| Compound | Space group | Functional | Hyperbolic window width [eV] | Average interband ε₂ between 800 and 2500 nm |
|---|---|---|---|---|
| tetragonal intermetallic La2AgZn3Al4 | No. 115 | r2SCAN meta-GGA | 0.00 | 28 |
| tetragonal intermetallic La2Au3ZnGa4 | No. 115 | r2SCAN meta-GGA | 0.00 | 28 |
| tetragonal intermetallic HfPdAl2 | No. 123 | r2SCAN meta-GGA | 0.00 | 31 |
| rhombohedral intermetallic Au3InGa7 | No. 167 | r2SCAN meta-GGA | 0.00 | 73 |
| tetragonal SrCoZnP (strontium cobalt zinc phosphide) | No. 129 | r²SCAN+rVV10 | 0.00 | 31 |
| tetragonal intermetallic Sc3RuAg2 | No. 123 | r2SCAN meta-GGA | 0.00 | 20 |
| orthorhombic intermetallic BaMg7Al5 | No. 44 | r2SCAN meta-GGA | 0.00 | 69 |
| rhombohedral intermetallic LaPdCuAl | No. 160 | r2SCAN meta-GGA | 0.00 | 29 |
| Y4GePSe2 | P2/m | r2SCAN meta-GGA | 0.00 | 2.1 |
| rhombohedral intermetallic La8Ir3PtAu4 | No. 166 | r2SCAN meta-GGA | 0.00 | 25 |
| Mg3Au2Zn7 | R-3m | r2SCAN meta-GGA | 0.00 | 77 |
| orthorhombic Zr2AuO (zirconium gold oxide) | No. 63 | r2SCAN meta-GGA | 0.00 | 36 |
| hexagonal Zr6RuSe2 (zirconium ruthenium selenide) | No. 189 | r2SCAN meta-GGA | 0.00 | 42 |
| hexagonal intermetallic Co3Ir | No. 187 | r2SCAN meta-GGA | 0.00 | 40 |
| trigonal intermetallic Mg4Rh2Ag3 | No. 164 | r2SCAN meta-GGA | 0.00 | 40 |
| rhombohedral intermetallic SrAg8In3 | No. 160 | r2SCAN meta-GGA | 0.00 | 46 |
| hexagonal intermetallic Rh2Bi3 | No. 194 | r2SCAN meta-GGA | 0.00 | 48 |
| SrPdPtGa5 | Imm2 | r2SCAN meta-GGA | 0.00 | 40 |
| orthorhombic Y3InO (yttrium indium oxide) | No. 40 | r²SCAN+rVV10 | 0.00 | 32 |
| LaNi2Ga | R-3m | r2SCAN meta-GGA | 0.00 | 25 |
| orthorhombic intermetallic La5Ru2Pt2 | No. 64 | r2SCAN meta-GGA | 0.00 | 47 |
| hexagonal intermetallic Sc3Pd2AuIn3 | No. 189 | r2SCAN meta-GGA | 0.14 | 26 |
| monoclinic intermetallic La3Ag4Ga2 | No. 12 | r2SCAN meta-GGA | 0.00 | 39 |
| orthorhombic intermetallic Ba3In9Bi2 | No. 71 | r2SCAN meta-GGA | 0.00 | 38 |